MgAs₄ (P4₁2₁2), O replacing As (O_As), 8b (0.02, 0.9, 0.13) by r2SCAN with HSE06 band edges → unpaired electron count at charge +1 0.00, unpaired electron count at charge 0 1, unpaired electron count at charge -1 0.00
half-Heusler RuVSb (F-43m), C replacing Sb (C_Sb) by r2SCAN with HSE06 band edges → unpaired electron count at charge +2 3, unpaired electron count at charge -1 0.00
HgAg₂SiS₄ (I-42m), S-on-Si antisite (S_Si) by r2SCAN with HSE06 band edges → unpaired electron count at charge +2 0.00, unpaired electron count at charge +1 1, unpaired electron count at charge 0 0.00, unpaired electron count at charge -1 1, unpaired electron count at charge -2 0.00
S2I2O11 (P21/c), N on O's site, site 4e at 0.25 0.22 0.81 by r2SCAN+rVV10 with HSE06 band edges → unpaired electron count at charge +1 0.00, unpaired electron count at charge 0 1, unpaired electron count at charge -1 0.00